Calculated properties

H8I6N2Re (P4/mnc) was studied in r2SCAN+rVV10, where its nearest-neighbour N–H distance equals 1.03 Å and its nearest-neighbour Re–I distance equals 2.73 Å.